Formula  Functional  Remark  Electronic dielectric constant εel  εs
a-La–Zr–Ge–O (18.6 at.% La, 15.3 at.% Zr, 2.6 at.% Ge and 63.6 at.% O)  r2SCAN+rVV10  a learned potential made the glass  4.25  24.1
a-In₃₇.₁Zn₃.₇O₅₉.₃  r2SCAN+rVV10  a learned potential made the glass  4.56  16.0
a-Hf–Si–Al–O (19.8 at.% Hf, 9.2 at.% Si, 5.1 at.% Al and 65.8 at.% O)  r2SCAN+rVV10  a learned potential made the glass  3.44  11.8
a-Ti₂₁.₇Zr₁₁.₇O₆₆.₇  r2SCAN+rVV10  a learned potential made the glass  5.35  29.9